First-principles data

Task: estimate the GGA-PBEsol result for monoclinic Fe2PdPtTe8 [C2/m].
Answer: cell volume V (24 atoms) 552.8 Å³

Q: What does PBE+U give for monoclinic F5Li2Mn [C2/c]?
A: The unit cell volume is 354.9 Å³, the number of atoms in the cell is 32 and the volume per atom is 11.09 Å³.

Q: What does r2SCAN meta-GGA give for orthorhombic O6SnSr2Zr [Pmm2] (remark: doubtful)?
A: The unit-cell volume (Z = 1) is 138.7 Å³.

Q: What does r2SCAN meta-GGA give for inverse Heusler CoFe2Ga?
A: The volume of the conventional unit cell (16 atoms) is 187.8 Å³.

Q: What does PET-OMat-S (machine-learned potential) give for CrMnO4 [Cmmm]?
A: The unit cell volume is 117.7 Å³, the number of formula units Z is 2 and the volume per atom is 9.808 Å³.

Q: What does GGA-PBEsol give for Sr3SnTe4 [Pmm2]?
A: The unit-cell volume (Z = 1) is 281.3 Å³ and the volume per atom is 35.16 Å³.

Q: What does r²SCAN+rVV10 give for monoclinic S6Ta2W [C2/m]?
A: The volume of the unit cell is 351.2 Å³ and the number of formula units Z is 2.

Q: What does r2SCAN meta-GGA give for orthorhombic Lu3Mn2Si3 [Cmcm]?
A: The unit-cell volume is 586.9 Å³ and the number of formula units Z is 4.